Simulation summary

Cr3Rh4Ir in I4/mmm was studied in r2SCAN, where its zz component of the Rh electric-field-gradient tensor in its principal axis system equals -2.15 ×10²¹ V/m² and its Rh quadrupolar asymmetry parameter ηQ equals 0.51. Within HSE06, orthorhombic PaBr2Cl2 in Cmmm is found to have a theoretical bandgap energy of 2.77 eV. monoclinic copper niobium telluride (CuNb2Te4) in Pm was studied in r2SCAN+DMFT at 600 K with a fixed double counting, where its magnetic-ion contribution to the states at the poorer edge of the DMFT gap (0 if there is no gap or a wide band sets it) equals 0.00 %. Within PET-MAD, in a cluster expansion on structures that the potential relaxed and DFT didn't, tetragonal Al2SbP in I-42d (pair: P Sb) is found to have an order–disorder temperature TOD from a cluster expansion (CE) of ML-potential energies of 470 K, an onset temperature of the fully disordered phase (ML-potential cluster expansion) of 500 K, a fraction of antisite defects at 1000 K (ML potential cluster expansion) of 50 % and an ordering energy from an MLIP-based cluster expansion of 15 meV/atom. The (01-12) surface plane of rhombohedral Ca-Al compound Ca4Al15 in R-3m was studied in r2SCAN, where its γ_surf equals 0.60 J/m². Within r2SCAN, monoclinic La4CS3 in P2/c is found to have an average Bader volume per La atom of 22.3 Å3, an average Bader volume per C atom of 22.2 Å3 and an average Bader volume per S atom of 28.6 Å3. Within r2SCAN+rVV10, monoclinic thallium copper titanium telluride (TlCuTiTe3) in P21/m is found to have a titanium 3d band centre (filled states only, valence band top at zero) of -2.40 eV, a 5s orbital population per Te atom (occupied states) of 1.8, a tellurium 5s band centre (filled states only, valence band top at zero) of -11.56 eV, a 5p orbital population per Te atom (occupied states) of 4.5 and a tellurium 5p band centre (filled states only, valence band top at zero) of -3.07 eV. Within r2SCAN, Sc4AlC2S in P-6m2 is found to have a mean interband ε″ (800–2500 nm) of 13. cubic cesium lead neptunium oxide (Cs4PbNp3O12) in Im-3m was studied in r2SCAN+U, where its 6d orbital population per Np atom (occupied states) equals 1.7, its neptunium 6d band centre (filled states only, valence band top at zero) equals -3.00 eV, its 5f orbital population per Np atom (occupied states) equals 3.6, its neptunium 5f band centre (filled states only, valence band top at zero) equals -1.35 eV, its 2p orbital population per O atom (occupied states) equals 4.6 and its oxygen 2p band centre (filled states only, valence band top at zero) equals -1.86 eV. Ce2PuN4 in Pbam was studied in r2SCAN, where its average Bader volume per Ce atom equals 17.0 Å3, its average Bader volume per Pu atom equals 16.3 Å3 and its average Bader volume per N atom equals 14.0 Å3. monoclinic cobalt vanadium telluride (Co2VTe6) in C2/m was studied in r2SCAN+rVV10, where its size of the spin moment per vanadium atom with spin-orbit interaction included equals 1.44 μB. AgCuHgSnS4 in I-4 was studied in a learned potential, harmonic, on a structure that the potential relaxed and DFT didn't, where its lowest Γ-point optical phonon frequency from a machine-learned potential (negative if imaginary) equals 30 cm^-1, its highest Γ-point phonon frequency without LO-TO splitting (machine-learning potential) equals 359 cm^-1, its MLIP-predicted frequency of the softest cell-doubling mode (negative for an unstable mode) equals 29 cm^-1, its most negative phonon frequency (MLIP, 0 if no imaginary modes) equals 0 cm^-1, its maximum phonon frequency (machine-learning potential) equals 369 cm^-1 and its average phonon frequency from a machine-learning interatomic potential equals 180 cm^-1.